Simulation summary

With r²SCAN+rVV10, we obtain for BaBi2Sb (P4/mmm) a bare plasma frequency ω_pl of 6.42 eV, a Fermi velocity v_F (rms) of 10.3 ×10⁵ m/s, a ρ_0λ product of 13.2 ×10⁻¹⁶ Ω m², a lowest Drude plasma frequency of 6.31 eV, a largest principal plasma frequency of 6.62 eV and a ρ_0λ along the best axis of 12.1 ×10⁻¹⁶ Ω m². With HSE06 + SOC, we obtain for valence-band holes in K2S3 (Cmc21) a maximum power factor divided by relaxation time at 300 K of 9.5 ×10¹⁰ W/(m K² s), a maximum power factor divided by relaxation time at 600 K of 12 ×10¹⁰ W/(m K² s) and a maximum power factor divided by relaxation time at 900 K of 12 ×10¹⁰ W/(m K² s). Calculations on La3O (I4/mmm) with a learned potential, on slabs that it relaxed and DFT didn't yield a ⟨γ⟩_Wulff (MLIP-relaxed slabs, not DFT-relaxed) of 0.93 J/m², an area fraction of the dominant facet family in the Wulff shape (MLIP-relaxed slabs, no DFT relaxation) of 26 %, a flatness of the equilibrium crystal shape from slabs relaxed with a machine-learning potential rather than DFT of 1.12, a Wulff shape elongation (MLIP-relaxed slabs, no DFT relaxation) of 1 and an equilibrium morphology sphericity (slabs optimised by ML potential, not by DFT) of 0.94. Calculations on Ca2TeI2 (R-3m) (constrained to the Sr2TeI2 lattice) with rVV10 yield a lowest zone-centre optic mode frequency (negative when imaginary) of 41.29 cm-1. With r²SCAN, we obtain for YZr9O20 (P1) an effective mass of electrons at an angle of 5° to the crystallographic b axis of 8.5 m_0. With r²SCAN+rVV10 with HSE06 band edges, we obtain for monolayer W0.75Mo0.25S2 stacked on monolayer ZrSeS a CBO (W0.75Mo0.25S2 relative to ZrSeS) of 0.921 eV. Calculations on P63/mmc Ti2AlN(0001) on Pnna BiTaO4(100) with r²SCAN+rVV10 (remark: this method failed a lab check: work of separation) yield an ideal work of separation (W_sep) of 4.39 J/m². Calculations on Nd3Mg4Ga4 (Immm) with r²SCAN yield a bulk modulus B of 59 GPa. Calculations on Ag2CdSnTeSe3 (Cm) with the study of doping limits (r²SCAN+rVV10, against HSE06's band edges) yield an E_C − E_F at the n-type doping limit of -0.05 eV, an E_pin(p-type) − E_VBM of 0.03 eV and a doping limit (lesser of n-type and p-type) of -0.05 eV. With r²SCAN, we obtain for ZrIrPdGa (I-4m2) a 4s orbital population per Ga atom (occupied states) of 1.2, a Ga 4s-band center vs. E_F (occupied states) of -7.41 eV, a 4p orbital population per Ga atom (occupied states) of 2.4 and a Ga 4p-band center vs. E_F (occupied states) of -3.76 eV. Calculations on 83HfO2-17Al2O3 glass (mol%) with r²SCAN+rVV10 (remark: a learned potential made the glass; this method failed its lab check; its conductivities tend to be low) yield a harmonic (Allen-Feldman) thermal conductivity at 100 K of 0.389 W/(m K), a harmonic (Allen-Feldman) thermal conductivity at 150 K of 0.554 W/(m K), a harmonic (Allen-Feldman) thermal conductivity at 200 K of 0.685 W/(m K), a harmonic (Allen-Feldman) thermal conductivity at 250 K of 0.783 W/(m K), a harmonic (Allen-Feldman) thermal conductivity at 400 K of 0.949 W/(m K) and a harmonic (Allen-Feldman) thermal conductivity at 500 K of 1.00 W/(m K). With r²SCAN, we obtain for Ba3Mg2Cu2P4 (P-3m1) (T/K = 300) a phonon thermal conductivity of 2.6 W/(m K), a lattice thermal conductivity without isotope scattering of 2.7 W/(m K), a κ_L at 100 nm grain size of 2.0 W/(m K), a phononic thermal diffusivity of 1.6 mm²/s, a constant-volume volumetric heat capacity ρc_v of 1.60 MJ/(m³ K) and a heat-capacity-weighted relative anharmonic linewidth (% of phonon frequency) of 2.5. With r²SCAN, we obtain for Au6ZnAl (P-6m2) a magnitude of e²qQ/h at the Al site of 0.377 MHz and a highest Al NQR frequency of 0.113 MHz. Calculations on AuSn3P2 (I4/mmm) with r²SCAN yield a Fermi-level density of states of 0.40 per eV per atom. Calculations on a S antisite on the Bi site (SBi) in Bi3In5S12 (C2/m) (Wyckoff position 4i (0.32, 0, 0.77), at the chemical potential limit that most favours the defect) with r²SCAN with HSE06 band edges yield a formation energy at the VBM for charge state +1 of -0.05 eV and a formation energy at the VBM for charge state -1 of 2.48 eV. Calculations on rock salt CaSe (Fm-3m) with r²SCAN+rVV10 shifted to the HSE06 gap yield a zero-frequency electronic refractive index of 2.24, an electronic part of the relative permittivity (ε_el) of 5.00, an index of refraction n for 589 nm light of 2.34, a constringence of 16, a direct-transition absorption onset at α = 1 × 10⁴ cm⁻¹ of 4.01 eV and a calculated absorption onset energy minus bandgap of 1.05 eV. In experiments on CaSe (Fm-3m), the refractive index is 2.274 (B1, at 589 nm) and the electronic permittivity is 5.1 (rock-salt).